DFT results

1. orthorhombic ZnZr3 in Pmm2: HSE06 (remark: doubtful: the average over energy may be far from the value at the Fermi level itself, and can even change the other way) density of states N(E) averaged over approximately EF ± 0.2 eV 0.750 states/eV per atom
2. orthorhombic Y2CuTiS5 in Cmc21: HSE06 largest sphere-integrated Ti moment magnitude 0.74 μB
3. orthorhombic SrLa2O4 in Cmce: Meep, on r²SCAN with the gap of HSE06 wire-grid polarisation extinction ratio for 193 nm light 25.0 dB, optical transmission through the wire-grid polarizer (WGP) at 193 nm 20 %
4. rhombohedral InGa3Sn3 in R-3: r²SCAN total DOS at the Fermi energy calculated with SOC 0.43 per eV per atom